We ran r2SCAN meta-GGA on the 119Sn Mössbauer parameters of Ag8 Au2 Sn1 (C2/m, #12) and found that its δ_IS (Sn, rel. to CaSnO3 or SnO2) is 2.13 mm/s, its quadrupole splitting ΔE_Q of Sn is 0.28 mm/s, its EFG V_zz (Sn) is -3.33 ×10²¹ V/m² and its η_Q(Sn) is 0.27.